Calculated properties

MACE-MPA-0 (machine-learned potential) gives intermetallic CoNiGa₂ in P4mm a conventional cell volume (Z = 3) of 146.5 Å³ and a volume per atom of 12.21 Å³.
DFT (r2SCAN) gives Zr5Ga2C3 in R-3m a conventional cell volume (hexagonal axes) of 487.2 Å³ and a number of formula units Z of 3.
PET-OMat-S (machine-learned potential) predicts that V7Co in Im-3m has a conventional cell volume (16 atoms) of 207.0 Å³.
DFT-PBE predicts that InGaO₃ (indium gallium oxide) in R3̄ has a conventional cell volume (hexagonal axes, 30 atoms) of 346.2 Å³.
PET-OMat-S (machine-learned potential) predicts that intermetallic Fe₂PdNi in Pmm2 has a conventional cell volume of 50.34 Å³ and a number of atoms in the cell of 4.
PET-OMAD-S (machine-learned potential) gives In₃As₂Sb in P3m1 a conventional cell volume (Z = 1) of 181.9 Å³.
DFT-PBEsol gives Co₂PtTiSi₂ (cobalt platinum titanium silicide) in P4̄m2 a conventional cell volume (Z = 1) of 84.49 Å³.
DFT-PBE predicts that Al₃NSb₂ in I4̄m2 has a conventional cell volume of 259.1 Å³ and a number of formula units Z of 2.
r2SCAN+rVV10 gives intermetallic AlSn₂Bi in Pmm2 a conventional cell volume of 134.7 Å³ and a number of formula units Z of 1.
DFT (r2SCAN) predicts that Cu₂NiO₄ (copper nickel oxide) in C2/c has a conventional cell volume of 268.8 Å³ and a number of formula units Z of 4.
DFT-PBE gives ordered Cs₀.₅Li₁.₅O in P3̄m1 (remark: doubtful) a conventional cell volume of 134.6 Å³ and a number of atoms in the cell of 6.
r2SCAN+rVV10 predicts that Y6Te2S in C2/m has a conventional cell volume (Z = 2) of 489.1 Å³.
r2SCAN+rVV10 predicts that monoclinic NaSbS₂ has a conventional cell volume (Z = 4) of 377.9 Å³.
BEEF-vdW gives Ti3TaAl4 in C2/m a conventional cell volume (16 atoms) of 260.5 Å³.
BEEF-vdW gives intermetallic Ru₆CoRhAl₈ in Cmmm a conventional cell volume (Z = 2) of 428.5 Å³.
DFT (r2SCAN) predicts that Pd2Si in P63/mmc has a conventional cell volume (Z = 2) of 84.80 Å³.
r2SCAN+rVV10 gives Fe3Cu in Pmm2 a conventional cell volume (Z = 1) of 47.23 Å³.
DFT (r2SCAN) predicts that Sc₃Rh₂Ga₃Ge (scandium rhodium gallium germanide) in P6̄2m has a conventional cell volume of 154.9 Å³ and a number of atoms in the cell of 9.
MACE-MPA-0 (machine-learned potential) predicts that Cu3Cd in Pm-3m has a conventional cell volume of 56.54 Å³ and a number of atoms in the cell of 4.
Stillinger-Weber (force field) predicts that CdZn₂S₂Se in Imm2 has a conventional cell volume (12 atoms) of 268.0 Å³.
DFT (r2SCAN) gives InSi₅ (indium silicide) in P4/mmm a conventional cell volume (6 atoms) of 101.1 Å³.
optB88-vdW gives Fe2Cr3O8 in R3m a conventional cell volume (hexagonal axes) of 416.6 Å³, a number of atoms in the cell of 39 and a volume per atom of 10.68 Å³.
hybrid DFT (HSE06) predicts that TaV₃Zn₂C₂ (tantalum vanadium zinc carbide) in P3m1 has a conventional cell volume of 99.85 Å³ and a number of atoms in the cell of 8.
DFT-PBEsol predicts that Ca₂HgGa₂O₆ (calcium mercury gallium oxide) in R3̄m has a conventional cell volume (hexagonal axes, Z = 3) of 531.7 Å³.
DFT (r2SCAN) predicts that Hf₂NbC₃ (hafnium niobium carbide) in Pnma has a conventional cell volume of 288.7 Å³ and a number of atoms in the cell of 24.
DFT (r2SCAN) predicts that La2Au4InAl3 in P-4m2 has a conventional cell volume of 216.3 Å³ and a number of formula units Z of 1.
hybrid DFT (HSE06) gives intermetallic ZrAuIn in P6₃mc a conventional cell volume (6 atoms) of 125.6 Å³ and a volume per atom of 20.93 Å³.
DFT (r2SCAN) gives monoclinic Cu₂SnS₃ a conventional cell volume (Z = 4) of 479.5 Å³.
rVV10 predicts that Ge₂S₃Se in Pm has a conventional cell volume of 127.6 Å³ and a number of formula units Z of 1.
DFT (LDA) predicts that Al in R3̄m has a conventional cell volume (hexagonal axes, 36 atoms) of 816.6 Å³.
DFT-PBEsol gives Sr2SeTe in R-3m a conventional cell volume (hexagonal axes) of 392.7 Å³ and a number of atoms in the cell of 12.
r2SCAN+D4 gives Rb₂TeCl₂Br₄ in I4/m (remark: doubtful) a conventional cell volume (18 atoms) of 597.2 Å³.